DFT results

* cubic Ag3Ir [Pm-3m, #221]: DFT-LDA (remark: doubtful: it includes the strain energy of another functional's geometry) mixing energy relative to Ir and Ag in the Fm-3m structure 411.1 meV per atom
* cubic AgIr3 [Pm-3m, #221]: vdW-DF-cx (remark: doubtful: it includes the strain energy of another functional's geometry) mixing energy relative to Ir and Ag in the Fm-3m structure 495.4 meV per atom